Calculated properties

r2SCAN+rVV10 predicts that tetragonal PdLa2S5 in I4/mmm has a magnetic moment of 0.00 μB per formula unit.

r2SCANh predicts that Pt31SnS32 in Imm2 has a total magnetic moment per formula unit of 0.00 μ_B.

optB88-vdW predicts that tetragonal Pt2CoHf in P4/mmm (remark: other calculations of this phase find no net moment) has a total magnetic moment of 0.82 μB/formula unit.

r2SCAN+rVV10 predicts that Ba2La2Se5 in Cmce has a total magnetic moment per formula unit of 0.00 μB.

DFT-r2SCAN predicts that orthorhombic NiMoB in Pnma has a total spin moment of 0.00 μB per formula unit.

DFT-r2SCAN gives hexagonal In2Tl2Rb5I9 in P-6m2 a total magnetic moment per formula unit of 0.00 μB.

DFT-r2SCAN predicts that cubic FeMn2H6 in Fm-3m has a net magnetic moment of 0.00 μB per formula unit.

DFT-r2SCAN predicts that NbNi6Al in P63/mmc has a magnetic moment per formula unit of 0.00 μB.

DFT-r2SCAN predicts that tetragonal Sn2K3I7 in I4/mmm has a total magnetic moment per formula unit of 0.00 μB.

DFT-HSE06 gives trigonal Cd2CaSb2 in P-3m1 a magnetic moment per formula unit of 0.00 μB.

r2SCAN+rVV10 gives cubic SnRhRuLi in F-43m a M_tot of 0.00 μB per formula unit.

HSEsol predicts that tetragonal CoMg in P4/mmm has a net magnetic moment of 1.49 μB per formula unit.